Q: What does r²SCAN+rVV10 give for indium(I) bromide (InBr) (Fm-3m)?
A: The unit cell volume (Z = 4) is 281.0 Å³ and the volume per atom is 35.13 Å³.

Task: estimate the PBEsol+D3(BJ) result for C10H6Cl2N2S2 (P-1).
Answer: volume of the unit cell 501.0 Å³ and number of atoms in the cell 44

Q: What does DFT-HSE06 give for the calcium gallium oxide Ca3Ga2O6 (R-3c)?
A: The volume of the unit cell (hexagonal axes) is 920.2 Å³ and the number of formula units Z is 6.

Q: What does DFT-PBEsol give for w-boron nitride?
A: The unit cell volume is 23.54 Å³ and the number of formula units Z is 2.

Q: What does r²SCAN+SOC give for Cu2Ag intermetallic (P-3m1)?
A: The cell volume V (Z = 2) is 80.87 Å³.

Task: estimate the rev-vdW-DF2 result for Ba2SrIn intermetallic (P4/mmm).
Answer: cell volume V 191.8 Å³ and number of atoms in the cell 4

Task: estimate the DFT (LDA) result for ordered Ta0.25Nb0.75NBr (P3m1).
Answer: volume of the conventional unit cell (12 atoms) 199.1 Å³

Q: What does DFT-r2SCAN give for In2AlSbAs2 (I-4m2)?
A: The cell volume V (Z = 2) is 341.5 Å³.

Q: What does DFT-PBE give for tungsten triselenide (WSe3) (P6/mmm)?
A: The volume of the conventional unit cell is 394.2 Å³, the number of formula units Z is 3 and the volume per atom is 32.85 Å³.

Task: estimate the r²SCAN+U result for CoAl4B2O10 (P21/c).
Answer: unit cell volume 283.9 Å³, number of atoms in the cell 34 and volume per atom 8.350 Å³

Q: What does DFT-r2SCAN give for GdMgIn intermetallic (P-62m)?
A: The cell volume V (Z = 3) is 233.5 Å³ and the volume per atom is 25.95 Å³.

Q: What does optB88-vdW give for YHfPdCu intermetallic (F-43m)?
A: The cell volume V (Z = 4) is 308.6 Å³.

Task: estimate the DFT-PBE result for bismuth antimonide (BiSb) (R3m).
Answer: cell volume (hexagonal axes) 206.3 Å³, number of atoms in the cell 6 and volume per atom 34.38 Å³

Q: What does DFT-r2SCAN give for MgVZn6 intermetallic (P4/mmm)?
A: The volume of the conventional unit cell is 118.7 Å³, the number of formula units Z is 1 and the volume per atom is 14.84 Å³.

Task: estimate the r²SCAN+SOC result for In3GaBi4 intermetallic (P-4m2).
Answer: volume of the unit cell 299.2 Å³ and number of formula units Z 1

Q: What does DFT-r2SCAN give for Cs3KH3Br (Pmmm)?
A: The unit cell volume (Z = 1) is 291.1 Å³.